{"compound": "orthorhombic Au3SrSb", "space_group": "Cmcm", "method": "r2SCAN+rVV10", "PDOS(EF) of strontium 4d orbitals per eV per atom of Sr": 0.36, "PDOS(EF) of gold 5d orbitals per eV per atom of Au": 0.11, "PDOS(EF) of antimony 5s orbitals per eV per atom of Sb": 0.037, "PDOS(EF) of antimony 5p orbitals per eV per atom of Sb": 0.62}
{"compound": "orthorhombic Sn5Rh3Ba2", "space_group": "Ibam", "method": "DFT (r2SCAN)", "PDOS(EF) of barium 5d orbitals per eV per atom of Ba": 0.46, "PDOS(EF) of rhodium 4d orbitals per eV per atom of Rh": 0.70, "PDOS(EF) of tin 5s orbitals per eV per atom of Sn": 0.041, "PDOS(EF) of tin 5p orbitals per eV per atom of Sn": 0.41}
{"compound": "orthorhombic NiCu2F5", "space_group": "Cmcm", "method": "r2SCAN+U", "PDOS(EF) of copper 3d orbitals per eV per atom of Cu": 1.09, "PDOS(EF) of nickel 3d orbitals per eV per atom of Ni": 0.019, "PDOS(EF) of fluorine 2p orbitals per eV per atom of F": 0.068}
{"compound": "monoclinic Cu3Ca6Ge5", "space_group": "Cm", "method": "DFT (r2SCAN)", "PDOS(EF) of calcium 3d orbitals per eV per atom of Ca": 0.29, "PDOS(EF) of copper 3d orbitals per eV per atom of Cu": 0.094, "PDOS(EF) of germanium 4s orbitals per eV per atom of Ge": 0.009, "PDOS(EF) of germanium 4p orbitals per eV per atom of Ge": 0.35}
{"compound": "Zr4FeZn3", "space_group": "P4/mmm", "method": "DFT (r2SCAN)", "PDOS(EF) of zirconium 4d orbitals per eV per atom of Zr": 0.64, "PDOS(EF) of iron 3d orbitals per eV per atom of Fe": 0.52, "PDOS(EF) of zinc 3d orbitals per eV per atom of Zn": 0.009}
{"compound": "tetragonal TiFeSr3O7", "space_group": "I4mm", "method": "r2SCAN+U", "PDOS(EF) of strontium 4d orbitals per eV per atom of Sr": 0.004, "PDOS(EF) of iron 3d orbitals per eV per atom of Fe": 0.15, "PDOS(EF) of titanium 3d orbitals per eV per atom of Ti": 0.007, "PDOS(EF) of oxygen 2p orbitals per eV per atom of O": 0.071}
{"compound": "hexagonal Al2Pt3Ba", "space_group": "P6/mmm", "method": "DFT (r2SCAN)", "PDOS(EF) of barium 5d orbitals per eV per atom of Ba": 0.57, "PDOS(EF) of platinum 5d orbitals per eV per atom of Pt": 0.16, "PDOS(EF) of aluminum 3p orbitals per eV per atom of Al": 0.26}
{"compound": "monoclinic Mo2Y4Si3C3", "space_group": "C2/c", "method": "DFT (r2SCAN)", "PDOS(EF) of yttrium 4d orbitals per eV per atom of Y": 0.39, "PDOS(EF) of molybdenum 4d orbitals per eV per atom of Mo": 0.67, "PDOS(EF) of silicon 3p orbitals per eV per atom of Si": 0.24, "PDOS(EF) of carbon 2p orbitals per eV per atom of C": 0.11}
{"compound": "orthorhombic RhPdO4", "space_group": "Fdd2", "method": "DFT (r2SCAN)", "PDOS(EF) of palladium 4d orbitals per eV per atom of Pd": 0.14, "PDOS(EF) of rhodium 4d orbitals per eV per atom of Rh": 0.40, "PDOS(EF) of oxygen 2p orbitals per eV per atom of O": 0.14}
{"compound": "tetragonal Pd3Ca2Sb4", "space_group": "I4/mmm", "method": "DFT (r2SCAN)", "PDOS(EF) of calcium 3d orbitals per eV per atom of Ca": 0.28, "PDOS(EF) of palladium 4d orbitals per eV per atom of Pd": 0.26, "PDOS(EF) of antimony 5s orbitals per eV per atom of Sb": 0.036, "PDOS(EF) of antimony 5p orbitals per eV per atom of Sb": 0.46}
{"compound": "Mg2RhZn3", "space_group": "R-3m", "method": "DFT (r2SCAN)", "PDOS(EF) of rhodium 4d orbitals per eV per atom of Rh": 0.58, "PDOS(EF) of zinc 3d orbitals per eV per atom of Zn": 0.011}
{"compound": "ZrTiAu4", "space_group": "P4/mmm", "method": "DFT (r2SCAN)", "PDOS(EF) of zirconium 4d orbitals per eV per atom of Zr": 0.57, "PDOS(EF) of titanium 3d orbitals per eV per atom of Ti": 1.04, "PDOS(EF) of gold 5d orbitals per eV per atom of Au": 0.041}
{"compound": "orthorhombic AlAg2SrSe4", "space_group": "I222", "method": "r2SCAN+rVV10", "PDOS(EF) of silver 4d orbitals per eV per atom of Ag": 0.28, "PDOS(EF) of strontium 4d orbitals per eV per atom of Sr": 0.049, "PDOS(EF) of aluminum 3p orbitals per eV per atom of Al": 0.040, "PDOS(EF) of selenium 4p orbitals per eV per atom of Se": 0.47}
{"compound": "V5Ni4Pt", "space_group": "P4/mmm", "method": "DFT (r2SCAN)", "PDOS(EF) of vanadium 3d orbitals per eV per atom of V": 0.91, "PDOS(EF) of nickel 3d orbitals per eV per atom of Ni": 0.66, "PDOS(EF) of platinum 5d orbitals per eV per atom of Pt": 0.22}
{"compound": "monoclinic FeBa3Sb2O9", "space_group": "C2/m", "method": "r2SCAN+U", "PDOS(EF) of barium 5d orbitals per eV per atom of Ba": 0.003, "PDOS(EF) of iron 3d orbitals per eV per atom of Fe": 0.94, "PDOS(EF) of antimony 5s orbitals per eV per atom of Sb": 0.009, "PDOS(EF) of antimony 5p orbitals per eV per atom of Sb": 0.004, "PDOS(EF) of oxygen 2p orbitals per eV per atom of O": 0.020}
{"compound": "rhombohedral AlInAg2La4", "space_group": "R-3m", "method": "DFT (r2SCAN)", "PDOS(EF) of lanthanum 5d orbitals per eV per atom of La": 1.10, "PDOS(EF) of lanthanum 4f orbitals per eV per atom of La": 0.085, "PDOS(EF) of silver 4d orbitals per eV per atom of Ag": 0.093, "PDOS(EF) of indium 5s orbitals per eV per atom of In": 0.025, "PDOS(EF) of indium 5p orbitals per eV per atom of In": 0.66, "PDOS(EF) of aluminum 3p orbitals per eV per atom of Al": 0.67}